Crystal & Symmetry & Theory & Remark & Heat of formation [eV atom⁻¹] \\
\hline
Ni3AgCu4 & P2/m, monoclinic & DFT (r2SCAN) & doubtful: it includes the strain energy of another functional's geometry & 0.1 \\
VS2 & I-4m2, tetragonal & DFT (r2SCAN) & - & -1.0 \\
Mg2Ag5Al5 & Pmmm & DFT (r2SCAN) & - & 0.0 \\
MnPt2Ga & Fm-3m & hybrid DFT (HSE06) & doubtful: it includes the strain energy of another functional's geometry & -0.8 \\
Cu2Al3 & P-3m1, trigonal & DFT (r2SCAN) & - & -0.2 \\
K2Sc2Bi2S & I4/mmm & r2SCAN+rVV10 & - & -1.2 \\
Zr6Fe2Al & Immm, orthorhombic & DFT (r2SCAN) & - & -0.1 \\
HgTl2PbCl4 & C2/m & PET-OMAD-S (machine-learned potential) & - & -0.9 \\
Zr2Nb2C3 & C2/m, monoclinic & hybrid DFT (HSE06) & - & -0.9 \\
ZnTeO4 & P2_1/c, monoclinic & hybrid DFT (HSE06) & - & -1.1 \\
Ag4Ga3 & I4mm, tetragonal & BEEF-vdW & - & 0.0 \\
AuSbAs & P2_13, cubic & DFT (r2SCAN) & - & 0.0 \\
Hf2TaB6 & P6/mmm, hexagonal & DFT (r2SCAN) & - & -0.9 \\
Tl6MgI2Br6 & Fm-3m, cubic & r2SCAN+rVV10 & - & -1.0 \\
RbPb2Cl5 & P2_1/c, monoclinic & DFT-PBEsol & - & -1.4 \\
ZrNb2Mo & Immm, orthorhombic & DFT (r2SCAN) & - & 0.0 \\